DFT results

Crystal; Symmetry; Functional; Remark; Result
orthorhombic CsKFeGeTe₄; I222, orthorhombic; r2SCAN meta-GGA; another spin order may be lower; total spin moment per formula unit 4.0 μB
RhBe2B; Pnma; r2SCAN meta-GGA; -; magnetic moment per formula unit 0.00 μB
tetragonal GdY₂AuO₄; P4/mmm, tetragonal; DFT (PBE); -; net moment 6.98 μB/formula unit
SrMgPF; R-3m; r2SCAN meta-GGA; -; magnetic moment 0.00 μB/formula unit
triclinic Fe₁₁Ti₅O₂₄; P1, triclinic; r2SCAN+U; -; total spin moment per formula unit 20.0 μB
tetragonal SnZn₃Fe₈O₁₆; P-4m2, tetragonal; r2SCAN meta-GGA; -; magnetic moment per formula unit 0.00 μB
tetragonal YRu₂B₂; I4/mmm, tetragonal; r2SCAN meta-GGA; -; magnetic moment per formula unit 0.00 μB
MnFeNiO4; Imma; r2SCAN meta-GGA; -; total magnetic moment 1.00 μB per formula unit
cubic LiMg₈Cu₈Sn₄Ge₄; F-43m, cubic; r2SCAN+rVV10; -; magnetic moment 0.00 μB per formula unit
Cu2MoO4(SeO3); P21/c; r2SCAN+rVV10; -; total magnetic moment per formula unit 0.00 μB
MnP-type IrSi; -; HSE06 hybrid DFT; -; total magnetic moment per formula unit 0.13 μB
orthorhombic Sr₂InZrS₅; Cmc2₁, orthorhombic; r2SCAN meta-GGA; -; magnetic moment 0.00 μB/formula unit
AgRhS2; P-3m1; r2SCAN meta-GGA; -; total spin moment per formula unit 0.00 μB
Heusler Rh₂MnGe; Fm-3m, cubic; BLYP; in its own antiferromagnetic order; magnetic moment 0.00 μB/formula unit
shandite Co₃Sn₂S₂; -; r2SCAN meta-GGA; -; total moment μ_tot 1.00 μB per formula unit
hexagonal GaO; P6₃/mmc, hexagonal; r2SCAN+rVV10; -; net magnetisation per formula unit 0.00 Bohr magnetons
B2 CoHf; Pm-3m; HSE06 hybrid DFT; not the ground state; net moment per formula unit 0.97 μB
rhombohedral Bi₆TeO₁₂; R-3, rhombohedral; HSE06+D3; -; total spin moment 0.00 μB/formula unit
tetragonal Li₂O₂; P4₂/mnm, tetragonal; r2SCAN meta-GGA; -; total magnetic moment 0.00 μB per formula unit
monoclinic WI₂Cl₄; Cm, monoclinic; HSEsol; -; total magnetic moment 0.00 μB/formula unit
monoclinic SrCa(O₂)₂; C2/m, monoclinic; r2SCAN meta-GGA; -; magnetic moment per formula unit 0.00 μB
rhombohedral NaBiTi₂O₆; R-3, rhombohedral; r2SCAN meta-GGA; -; magnetic moment 0.00 μB per formula unit
beta-SbBr₃; -; r2SCAN+D4; -; total moment μ_tot 0.00 μB per formula unit
ZrMnGa2; Cmmm; DFT (PBE); another spin order may be lower; total spin moment 2.52 μB per formula unit